Crystal	System	Method	Remark	Trap level E_t − E_v (+1/0) [eV]	Trap depth E_c − E_t (+1/0) [eV]	Trap level E_t − E_v (−1/−2) [eV]	Trap depth E_c − E_t (−1/−2) [eV]	Trap level E_t − E_v (0/−2) [eV]	Trap depth E_c − E_t (0/−2) [eV]
a-O₀.₆₆₆₇Si₀.₃₃₃₃	C atom occupying a Si site, site-averaged	DFT-HSE06	this method failed its lab check; a learned potential made the glass; HSE06 spreads holes too much in silica	0.85	6.64	6.48	1.01	6.86	0.63